We ran r²SCAN on the Zr3S2(10-13) surface [P6_3/mmc] and found that its vacuum work function is 3.79 eV.

When the HfCoAs(101) surface [Pnma] (no spin) is calculated with r²SCAN, the vacuum work function is 3.72 eV.

When the (110) surface of Y3InO [Pm-3m] (ending in YInO over 2 Y) is calculated with r²SCAN, the vacuum work function is 3.04 eV.

We ran r²SCAN on the (011) surface of Ba2YbCu3O7 [Pmmm] (ending in half a plane of Ba over O) and found that its vacuum work function is 4.08 eV.

When the (10-11) surface plane of copper (Cu) [R-3m] (outermost layer Cu, subsurface Cu and Cu) is calculated with r²SCAN, the vacuum work function is 4.76 eV. In the lab, Cu (Fm-3m) shows a work function of 4.7 eV (approximate value, photoelectric).

We ran r²SCAN on the (10-10) surface plane of pentacopper silicide (Cu5Si) [P-62m] and found that its vacuum work function is 4.71 eV.

When the (110) surface of κ-Co3AlC [Pm-3m] (ending in CoAlC over 2 Co) is calculated with r²SCAN, the vacuum work function is 4.63 eV.

When the SrY4Rh5(110) surface [P4/mmm] (4.8 Å film) is calculated with HSE, the vacuum work function is 3.05 eV.

We ran r²SCAN on the ZrZn2Ge2(010) surface [Cmcm] and found that its vacuum work function is 4.22 eV.

We ran r²SCAN on the (110) surface of Ru4AuAl5 [P4/mmm] (8.6 Å film) and found that its vacuum work function is 4.79 eV.

When the (301) surface of Mn2Pd6Cu [P42/mnm] is calculated with r2SCAN+rVV10, the vacuum work function is 4.87 eV.

We ran r²SCAN on the TiRu3P2(010) surface [Pmc2_1] (20.4 Å film) and found that its vacuum work function is 3.99 eV.

When the (101) surface of Fe7Si [I4/mmm] (ending in half a plane of Si over Fe) is calculated with r²SCAN, the vacuum work function is 4.45 eV.

When the U3TiGe5(11-22) surface [P6_3/mcm] is calculated with r²SCAN, the vacuum work function is 3.85 eV.

We ran r²SCAN on the Eu2Cu(SO4)2(TeO3)2(001) surface [P-1] (outermost layer a half layer of Cu, subsurface O) and found that its vacuum work function is 6.58 eV.

We ran HSE on the Mg3ZrCu4(10-10) surface [R-3m] (3.8 Å film) and found that its vacuum work function is 3.37 eV.

When the PdAuAg4(010) surface [C2/m] (4.1 Å film) is calculated with GGA-PBEsol, the vacuum work function is 4.80 eV.

We ran HSE on a 2D sheet of GeSeTe (on the lattice of PtSeTe) (remark: doubtful: this k-mesh is coarse for a metal) and found that its vacuum work function is 5.43 eV.

We ran vdW-DF3-opt2 on the Sc2Ge(001) surface [P4/nmm] (7.4 Å film) and found that its vacuum work function is 3.53 eV.

We ran optB88-vdW on the TiIrGe(11-20) surface [P-6m2] (10.6 Å film) and found that its vacuum work function is 4.45 eV.

We ran r²SCAN on the CsAu2Zn(10-14) surface [R-3m] and found that its vacuum work function is 2.89 eV.

When the Cr4GeTe8(110) surface [F-43m] (outermost layer Te (out of CrTe2), subsurface CrTe (out of CrTe2) and Cr2GeTe4) is calculated with r2SCAN+rVV10, the vacuum work function is 5.10 eV.

We ran r²SCAN on the NiGaCr4Se8(111) surface [F-43m] (outermost layer Ga, subsurface 4 Se) and found that its vacuum work function is 5.90 eV.

We ran r2SCAN+rVV10 on the (203) surface of Ta3SeS8 [P21/m] and found that its vacuum work function is 5.57 eV.

We ran HSE on a film with its surfaces parallel to the (10-10) planes of ScInTe2 (about 11 Å thick (on the ordered crystal's own axes), with Au for the outermost In) (remark: doubtful: the cells may differ in a second way, such as a distortion that only some of them made, so their differences needn't come from the stated change) and found that its vacuum work function is 4.85 eV.

When a film with its surfaces parallel to the (11-20) planes of CaPtAl2 (about 9 Å thick (on the ordered crystal's own axes), with Mg for the outermost Al) is calculated with GGA-PBEsol, the vacuum work function is 3.55 eV.

We ran r²SCAN on the NbBe2C2(01-13) surface [P-3m1] and found that its vacuum work function is 3.93 eV.

We ran HSE on the (110) surface of AmP [Fm-3m] (8.0 Å film) and found that its vacuum work function is 3.23 eV.

We ran rev-vdW-DF2 on a sheet of WSeTe [C2/m] (1 layer) and found that its vacuum work function is 4.79 eV.

We ran r²SCAN on the Os2Al3(101) surface [I4/mmm] (outermost layer a half layer of Al, subsurface Al and Os) and found that its vacuum work function is 4.42 eV.

When the MnFe2Ge2(101) surface [Pmma] (outermost layer a half layer of Ge, subsurface MnFe) is calculated with r²SCAN, the vacuum work function is 4.26 eV.

When a (101) film of Pd4Si (about 9 Å thick, with Pt for the outermost Pd) is calculated with r²SCAN, the vacuum work function is 5.12 eV.